Computed values

Compound & Space group & Method & Result \\
\hline
Y$_2$Zn$_3$In & Fmmm & r2SCAN & electron occupation of the 4d subshell per yttrium atom 2.4; centroid of the occupied Y 4d PDOS (E$_F$ = 0) -1.93 eV; electron occupation of the 3d subshell per zinc atom 9.9; centroid of the occupied Zn 3d PDOS (E$_F$ = 0) -7.31 eV; electron occupation of the 5s subshell per indium atom 1.3; centroid of the occupied In 5s PDOS (E$_F$ = 0) -6.05 eV \\
EuZrS$_3$ & Pnma & r2SCAN & electron occupation of the 5d subshell per europium atom 1.4; electron occupation of the 4f subshell per europium atom 6.9; centroid of the occupied Eu 4f PDOS (E$_F$ = 0) -0.19 eV; electron occupation of the 4d subshell per zirconium atom 2.6; electron occupation of the 3p subshell per sulfur atom 4.6; centroid of the occupied S 3p PDOS (E$_F$ = 0) -3.63 eV \\